monoclinic In4AlSb3P2 (space group Cm), (001) in-plane biaxial strain of +0.5%; DFT-PBEsol; lowest zone-center optical phonon frequency (negative if imaginary) 37.84 cm-1
rhombohedral Zn2STe (space group R3m), neutral point defect V_S (site 2 of 2), 32 atoms per supercell, pure elements as reference; DFT-HSE06 (remark: doubtful: it includes the strain energy of another functional's geometry); formation energy 3.77 eV
CrVMoO7 (space group P-1), at 600 K; r2SCAN+U; third- to second-order force ratio F_3/F_2 in percent at classical thermal displacements 20
rhombohedral La2PbTiO6 (space group R-3); MACE-MPA-0 (machine-learned potential); V/N 15.3 Å3/atom
monoclinic SnPbGe3Si3 (space group Pm), (001) in-plane biaxial strain of +1.6%; DFT (LDA); V/N 24.4 Å3/atom
rhombohedral CaC6, electrons as charge carriers; r2SCAN+SOC (remark: The undoped crystal's own electrons and holes change the coefficient by 10 μV/K or more up to 10²⁰ per cm³ at 300 K, up to 10²¹ at 600 K and up to 10²¹ at 900 K, and the second set's often at heavier doping and lower temperature too. Those values hang on the overlap, and on giving electrons and holes the same relaxation time. r2SCAN can close a real gap. HSE06 gives these bands no gap); Seebeck coefficient at 900 K and a carrier concentration of 1e+18 cm⁻³ -5 μV K⁻¹; Seebeck coefficient at 900 K and a carrier concentration of 1e+19 cm⁻³ -5 μV K⁻¹; Seebeck coefficient at 900 K and a carrier concentration of 1e+20 cm⁻³ -5 μV K⁻¹; Seebeck coefficient at 900 K and a carrier concentration of 1e+21 cm⁻³ -5 μV K⁻¹
rhombohedral Na2RuSbO6 (space group R-3); DFT-HSE06; theoretical minimum vertical gap between the valence and conduction bands 2.38 eV
Fd-3m YNi2(110) on Pm-3m K3AuO(110); r2SCAN+rVV10 (remark: this method failed a lab check: work of separation); ideal work of separation (W_sep) 1.99 J/m²
trigonal YScAlN3 (space group P3m1); PET-OMat-S (machine-learned potential); lowest zone-center optical phonon frequency (negative if imaginary) 139.6 cm-1; lattice thermal conductivity at 300 K, averaged over x, y and z 6.486 W/m-K; lattice thermal conductivity perpendicular to the c axis at 300 K 6.368 W/m-K; lattice thermal conductivity κ_L along c at 300 K 6.723 W/m-K; average κ_L at 300 K (isotopically pure) 6.487 W/m-K
Zr(0001)/monolayer WSSe (S side down); r2SCAN+rVV10; rigid work of separation 2.748 J/m²; monolayer–substrate separation 1.806 angstrom; contact work function 4.382 eV; vacuum level (VL) shift due to the added sheet -0.458 eV
LiNbO3-type lithium tantalate; DFT-r2SCAN; coefficient of thermal expansion (CTE) in the a direction at 300 K 15.8 10⁻⁶/K; b-axis CTE at 300 K 15.8 10⁻⁶/K; lattice thermal expansion coefficient (1/c)(dc/dT) at 300 K 2.5 10⁻⁶/K [expt.: linear thermal expansion coefficient 16.1 10⁻⁶/K (single crystal, in the basal plane, 298 K), linear thermal expansion coefficient 4.2 10⁻⁶/K (along c, 300 K)]
(10-11)-oriented MAX-phase niobium gallium carbide surface, outermost layer a half layer of C, subsurface Ga; DFT-r2SCAN; half the trace of the surface stress tensor (tensile positive) 1.2 N/m
cubic W3Mo (space group Fm-3m); mBEEF (remark: doubtful); density of states N(E) averaged over approximately E_F ± 0.2 eV 0.460 states/eV per atom
NaCa2Al2(PO4)2(OH)F4·2H2O (space group P21/m); DFT-r2SCAN; V_zz at the Na nucleus -0.88 ×10²¹ V/m²; electric field gradient asymmetry η at the sodium nucleus 0.61; Na quadrupolar coupling constant C_Q (absolute value) 2.22 MHz; highest pure quadrupole resonance frequency of sodium 1.18 MHz; V_zz at the Ca nucleus -1.64 ×10²¹ V/m²; electric field gradient asymmetry η at the calcium nucleus 0.93
tetragonal Ni9InAl2 (space group P4/mmm); DFT-r2SCAN; saturation magnetisation μ_0M_s 0.23 T; degree of spin polarisation at the Fermi energy -63 %
Ni2GeO4 (space group Fd-3m), Ni 2p core level, reference: NiAl, in space group 221; DFT-r2SCAN; initial-state core-level shift -0.71 eV
rhombohedral RhCu8Zn6 (space group R-3); DFT-r2SCAN; E_form -0.06 eV per atom
hexagonal W2MoSe6 (space group P-6m2); r2SCAN and r2SCAN+rVV10 (remark: signs depend on the cell's orientation); electronic contribution to the Pockels coefficient r22 0.26 pm/V
tetragonal MgPd15In4 (space group P4/mmm); DFT-r2SCAN; intraband plasma frequency 4.50 eV; rms electron group velocity at E_F 4.06 ×10⁵ m/s; electrical resistivity times electron MFP 11.8 ×10⁻¹⁶ Ω m²; minimum plasma energy ħω_p 3.81 eV; maximum Drude plasma frequency 4.81 eV; resistivity–mean free path product along the best axis 10.2 ×10⁻¹⁶ Ω m²
triclinic KSb2(PO4)(SO4)2 (space group P-1), hole-type charge carriers; HSE06+SOC; Seebeck coefficient at 600 K and a carrier concentration of 1e+18 cm⁻³ 756 μV K⁻¹; Seebeck coefficient at 600 K and a carrier concentration of 1e+19 cm⁻³ 558 μV K⁻¹; Seebeck coefficient at 600 K and a carrier concentration of 1e+20 cm⁻³ 359 μV K⁻¹; Seebeck coefficient at 600 K and a carrier concentration of 1e+21 cm⁻³ 158 μV K⁻¹
tetragonal La2Ni3PdGe4 (space group P-4m2); DFT-r2SCAN; mean Bader effective charge Q_B of La 1.55 e; mean Bader effective charge Q_B of Ni -0.41 e; mean Bader effective charge Q_B of Pd -0.67 e; mean Bader effective charge Q_B of Ge -0.30 e
monoclinic Li3Ra2TaN4 (space group C2/c); DFT-r2SCAN; energy separation between the two highest valence bands 0.01 eV
cubic Ga4AsP3 (space group P-43m), point defect O_P; r2SCAN with HSE06 band edges; E(-1/+1) - E_VBM 1.08 eV; E_CBM - E(-1/+1) 0.86 eV
triclinic C12H12CdCl2N4 (space group P-1); r2SCAN+rVV10; m_e* 3.20 m_e